Within DFT-r2SCAN, Al<sub>4</sub>Ru<sub>5</sub>W (P4/mmm) is found to have a volume of the unit cell (10 atoms) of 136.0 Å³.
ThMgLi<sub>2</sub>Te<sub>4</sub> (P2/m) was studied in DFT-r2SCAN, where its cell volume V equals 231.4 Å³ and its number of formula units Z equals 1.